First-principles data

With r2SCAN meta-GGA, we obtain for Al$_{2}$PdPt$_{2}$Zr$_{3}$Mg [Amm2, No. 38] a unit-cell volume (18 atoms) of 325.5 Å³ and a volume per atom of 18.09 Å³.
With r2SCAN meta-GGA, we obtain for MgBe4CdTe6 [P3] a unit cell volume of 316.0 Å³ and a number of formula units Z of 1.
Calculations on BaCuPTe4 [I-4] with PBEsol+D3(BJ) (remark: doubtful: it relaxed to a cell whose proportions differ from the given one's by over 8%) yield a unit cell volume of 457.5 Å³ and a number of atoms in the cell of 14.
Calculations on CaZn [Cmcm] with r2SCAN meta-GGA yield a cell volume V (Z = 4) of 208.8 Å³.
With BEEF-vdW, we obtain for Zr8OsRu [P-1] a cell volume V of 208.9 Å³ and a number of atoms in the cell of 10.
With DFT-LDA, we obtain for 1T-HfS$_{2}$ [P$\bar{3}$m1, No. 164] a cell volume V of 62.19 Å³, a number of atoms in the cell of 3 and a volume per atom of 20.73 Å³.
With r2SCAN meta-GGA, we obtain for Ag$_{2}$CuSc [I$\bar{4}$m2, No. 119] a cell volume V of 133.8 Å³, a number of formula units Z of 2 and a volume per atom of 16.73 Å³.
With PET-OMAD-S (machine-learned potential), we obtain for Si5C3 [P-43m] a unit cell volume of 100.1 Å³ and a number of atoms in the cell of 8.
Calculations on Cu$_{2}$Pd$_{5}$Cr [Pbam, No. 55] with r2SCAN meta-GGA yield a cell volume V of 224.2 Å³ and a number of atoms in the cell of 16.
Calculations on HfO$_{2}$ [P$\bar{3}$m1, No. 164] with PBE+D3(BJ) yield a unit cell volume of 42.38 Å³ and a number of atoms in the cell of 3.
Calculations on MoFe3B3 [Cmcm] with DFT (PBE) yield a cell volume V (Z = 4) of 258.7 Å³ and a volume per atom of 9.240 Å³.
With r2SCAN meta-GGA, we obtain for AlNaK$_{2}$H$_{5}$ [C2, No. 5] a unit cell volume (72 atoms) of 1067 Å³.